r²SCAN predicts that Ba2NdCu3O6 in P4/mmm (remark: 4f moments left out) has a M_tot per f.u. of 0.00 μB.
HSE gives Ti5Ag3 in P4/mmm (remark: another spin order may be lower) a M_tot per f.u. of 1.35 μB.